{"compound": "Zr₄Co₇Ge₆", "space_group": "Im3̄m, no. 229", "method": "r²SCAN+rVV10", "density of states within about 0.4 eV of the Fermi level [states/eV per atom]": 0.522}
{"compound": "SrTiF₆(112̄0) surface", "space_group": "R3̄m, no. 166", "system": "3.6 Å thick film", "method": "GGA-PBEsol", "surface energy [J/m²]": 0.18}
{"compound": "Sb₂S₃(101) [Pnma] covered by NiB(111) [Cmcm]", "method": "r²SCAN+rVV10 with HSE06 band edges", "remark": "this method failed a lab check: a barrier's change between two metals on one substrate", "electron barrier [eV]": 0.59, "hole barrier [eV]": 1.20}
{"compound": "Cs₂LiBiBr₆", "space_group": "Fm3̄m, no. 225", "method": "r²SCAN+rVV10", "computed least direct gap [eV]": 3.70, "computed band gap with spin-orbit coupling [eV]": 2.37}
{"compound": "Y₃MgRu₂", "space_group": "P4/mmm, no. 123", "method": "r²SCAN", "mean Bader basin volume (Y) [Å³]": 16.8, "mean Bader basin volume (Mg) [Å³]": 28.2, "mean Bader basin volume (Ru) [Å³]": 28.4}
{"compound": "CaIr0.5Pt0.5O3", "space_group": "Cmcm", "system": "random alloy", "method": "r²SCAN", "formation energy [eV per atom]": -1.85}
{"compound": "Ag(100) [Fm3̄m] on SrAl₄O₇(100) [C2/c]", "method": "r²SCAN+rVV10", "shortest distance across [Å]": 2.38, "interface dipole [eV]": 1.56}
{"compound": "B2 ScPd", "method": "r²SCAN", "permittivity at 633 nm (ε1)": -5.1, "permittivity at 633 nm (ε2)": 5.3}
{"compound": "Sc₂SnSb", "space_group": "Cmcm, no. 63", "method": "r²SCAN+rVV10", "bulk modulus [GPa]": 74}
{"compound": "B₂₂P₄S₃", "space_group": "R3̄m, no. 166", "method": "HSE", "computed least direct gap [eV]": 3.15}
{"compound": "Gd₂YMg₃Rh₂Cu", "space_group": "Amm2, no. 38", "method": "r²SCAN", "states at the Fermi level per eV per atom of its element (Gd 5d)": 0.91, "states at the Fermi level per eV per atom of its element (Gd 4f)": 0.044, "states at the Fermi level per eV per atom of its element (Y 4d)": 0.92, "states at the Fermi level per eV per atom of its element (Rh 4d)": 0.32, "states at the Fermi level per eV per atom of its element (Cu 3d)": 0.078}
{"compound": "BiOF(001) [P4/nmm] on CdCN₂(011̄2) [R3̄m]", "method": "r²SCAN+rVV10", "work of separation [J/m²]": 0.52, "shortest distance across [Å]": 2.42, "interface dipole [eV]": -0.31}
{"compound": "Tl₃Pu₂ZrTe₆", "space_group": "C2/m, no. 12", "method": "r²SCAN+rVV10", "magnetisation [T]": 0.32}
{"compound": "GaAlF6", "space_group": "R-3", "system": "electrons", "method": "r²SCAN + spin-orbit coupling", "Seebeck coefficient at 300 K (doping 1e+18 per cm³) [μV/K]": -423, "Seebeck coefficient at 300 K (doping 1e+19 per cm³) [μV/K]": -231, "Seebeck coefficient at 300 K (doping 1e+20 per cm³) [μV/K]": -78}
{"compound": "ScO₂", "space_group": "C2/m, no. 12", "method": "r²SCAN shifted to the HSE06 gap", "refractive index at long wavelengths": 2.01, "electronic permittivity": 4.06, "refractive index at 589 nm": 2.05, "birefringence at long wavelengths": 0.172, "birefringence at 589 nm": 0.183, "Abbe number": 41}
{"compound": "CaGe₄O₉", "space_group": "C2, no. 5", "method": "r²SCAN", "bulk modulus [GPa]": 127}